[r²SCAN] AsBiIr (space group P21/c, #14): formation energy relative to the convex hull = 0.0 meV/atom, atomization energy per atom = 4.42 eV atom⁻¹, density = 12.43 g cm⁻³, formation energy per atom including spin-orbit coupling = -0.284 eV atom⁻¹
[r2SCAN+U] BiCs2Cu3F12 (space group R-3m, #166): formation energy relative to the convex hull = 23 meV/atom, density = 4.82 g cm⁻³, formation energy per atom including spin-orbit coupling = -2.245 eV atom⁻¹
[r²SCAN] Al2C (space group P63/mmc, #194): formation energy relative to the convex hull = 101 meV/atom, atomization energy per atom = 5.00 eV atom⁻¹, density = 2.78 g cm⁻³
[r2SCAN+rVV10] Dy2Na3PmTe6 (space group C2/m, #12) (remark: 4f levels left out): formation energy relative to the convex hull = 1 meV/atom, density = 5.74 g cm⁻³, formation energy per atom including spin-orbit coupling = -1.557 eV atom⁻¹
[r²SCAN] Ba2CuF14Sn2 (space group C2/c, #15): formation energy relative to the convex hull = 65 meV/atom, atomization energy per atom = 4.47 eV atom⁻¹, density = 4.79 g cm⁻³, formation energy per atom including spin-orbit coupling = -3.059 eV atom⁻¹
[r2SCAN+rVV10] Bi2MnS4 (space group Fd-3m, #227): formation energy relative to the convex hull = 49 meV/atom, atomization energy per atom = 3.57 eV atom⁻¹, density = 5.64 g cm⁻³, formation energy per atom including spin-orbit coupling = -0.492 eV atom⁻¹
[r2SCAN+rVV10] Br6Cs2Th (space group Fm-3m, #225): formation energy relative to the convex hull = 0.0 meV/atom, atomization energy per atom = 3.95 eV atom⁻¹, density = 4.73 g cm⁻³, formation energy per atom including spin-orbit coupling = -2.082 eV atom⁻¹
[r2SCAN+rVV10] CdS (space group P63mc, #186): formation energy relative to the convex hull = 0.0 meV/atom, atomization energy per atom = 2.99 eV atom⁻¹, density = 4.79 g cm⁻³ [experiment: CdS (phase not stated): cohesive energy = 132 kcal/mol (four-coordinate structure), density = 4.82 g/cm³ (single crystal, hexagonal, class 6mm)]